Formula & Space group & Case & Method & Result \\
\hline
Tl$_2$VCl$_5$F & I4mm & - & r²SCAN+U+rVV10 & shortest V–F bond length 1.77 Å; shortest V–Cl bond length 2.26 Å; shortest Tl–Cl bond length 3.33 Å \\
BaCa$_2$(AsO$_4$)$_2$ & R$\bar{3}$ & - & HSE06, of the electrons alone, at long wavelengths & birefringence δ 0.009; refractive index n 1.760 \\
Cr$_3$PdB$_3$ & Cmcm & - & r2SCAN & stiffness matrix element C$_{44}$ 149 GPa; stiffness matrix element C$_{55}$ 188 GPa; stiffness matrix element C$_{66}$ 168 GPa \\
LaMg$_2$GeSi & I4mm & - & r2SCAN & shear elastic modulus 43.5 GPa; E 107 GPa; Poisson's ratio ν 0.23; D$_{calc}$ 4.35 g/cm³; bulk modulus 66.6 GPa; universal anisotropy factor A$_U$ 0.10 \\
In$_2$Al$_5$Sb$_7$ & R3m & - & r²SCAN0+SOC & computed E$_g$ 1.87 eV \\
RbAu$_5$ & P6/mmm & - & r2SCAN & bulk modulus 86 GPa \\
Sn$_3$As$_4$ & P$\bar{4}$3m & electron carriers & HSE06 with spin–orbit coupling & S (300 K, doping 1e+18 cm⁻³) -408 uV/K; S (300 K, doping 1e+19 cm⁻³) -232 uV/K; S (300 K, doping 1e+20 cm⁻³) -93 uV/K; S (300 K, doping 1e+21 cm⁻³) -34 uV/K \\
Ga$_{34}$Ge$_3$S$_{35}$ & Cm & - & HSE06+D3 & atomic volume 21.1 A^3/atom \\